DFT results

r²SCAN+rVV10, with faces that a learned potential relaxed and DFT didn't run on Li₁₃Sn₅ (P-3m1, #164) finished: E_form of a 5 nm particle from MLFF-relaxed slabs not re-relaxed in DFT = -0.344 eV/atom